MgO [Fm-3m]; r2SCAN+rVV10; modulus of rigidity (G) 138 GPa; elastic modulus 326 GPa; vs experiment: shear modulus = 132 GPa (298 K), Young's modulus = 310 GPa (NaCl type, polycrystal)
GdCu4Au [F-43m]; r2SCAN meta-GGA; modulus of rigidity (G) 42 GPa
Th2NiC3 [No. 71]; r2SCAN meta-GGA; modulus of rigidity (G) 64 GPa; elastic modulus 170 GPa
Gd2CdSb4 [No. 115]; r2SCAN meta-GGA; modulus of rigidity (G) 32 GPa; elastic modulus 82 GPa